Simulation summary

1. Ra₂NdCu₂NbO₈ [P4/mmm, no. 123]: r²SCAN shifted to the HSE06 gap (remark: 4f levels left out) calculated absorption edge offset above E_g 0.50 eV, direct absorption edge (α = 10 μm⁻¹) 3.11 eV, coefficient of direct absorption for 589 nm light 0.00 per μm, ideal solar conversion efficiency of a 0.5 micron thick PV cell without phonon-assisted absorption 3.8 %